* AuInSb (R-3m): HSE06 volume of the unit cell (hexagonal axes, 18 atoms) 449.8 Å³
* CaZrSb2 (Cm): PET-MAD-S 1.6 (machine-learned potential) volume of the unit cell (8 atoms) 229.5 Å³
* NbTa2W8 (C2/m): PBEsol volume of the unit cell (Z = 2) 354.5 Å³
* As2Br3Cd4 (Pa-3): r2SCAN+D4 volume of the unit cell 2033 Å³, number of atoms in the cell 72, volume per atom 28.23 Å³
* Y2O2Se (P-3m1): HSE06 volume of the unit cell 85.95 Å³, number of formula units Z 1
* LaP2Rh5 (Immm): r2SCAN volume of the unit cell (Z = 2) 251.4 Å³
* BaO8Sb2Si (C2/m): HSE06 volume of the unit cell 355.2 Å³, number of atoms in the cell 24, volume per atom 14.80 Å³
* PtTe (R-3m): revTPSS volume of the unit cell (hexagonal axes) 273.7 Å³, number of formula units Z 6
* MnAgAu2S4 (I-42m): PBEsol volume of the unit cell 325.2 Å³, number of atoms in the cell 16
* As4CuTa2 (P-4m2): LDA volume of the unit cell 118.1 Å³, number of atoms in the cell 7
* zinc-blende GaN (F-43m): B3LYP volume of the unit cell 93.48 Å³, number of atoms in the cell 8, volume per atom 11.69 Å³
* strontianite (CO3Sr) (Pnma): vdW-DF3-opt2 volume of the unit cell 255.8 Å³, number of atoms in the cell 20, volume per atom 12.79 Å³